As2Mg2Sr (space group P-3m1), magnesium vacancy defect
functional: r2SCAN+rVV10 with HSE06 band edges
transition level ε(2−/−) measured from the VBM: 0.54 eV
transition level ε(2−/−) measured down from the CBM: 1.41 eV

LiNpSeS (space group R3m)
functional: r2SCAN
mean net atomic charge of Li from Bader analysis: 0.91 e
mean net atomic charge of Np from Bader analysis: 1.82 e
mean net atomic charge of Se from Bader analysis: -1.35 e
mean net atomic charge of S from Bader analysis: -1.38 e

AlCa2Sn2 (space group C2/m)
functional: r2SCAN
E_form: -0.56 eV/atom

zinc-blende gallium monoarsenide, carbon substitutional on arsenic complexed with a sulfur substitutional on arsenic
functional: HSE06
net spin magnetic moment m_s at defect charge 0: 0 μB